DFT results

With r²SCAN+rVV10, we obtain for monoclinic IrBr₂Cl₆ (C2/c) a hole mass (along c) of 0.72 m_e, a hole mass (along b) of 40 m_e and a hole mass (normal to the bc plane) of 43 m_e.

Calculations on Fr2RuO2F4 (C2/m) with r2SCAN yield a hole mass (along a) of 20 m_e and a hole mass (along b) of 25 m_e.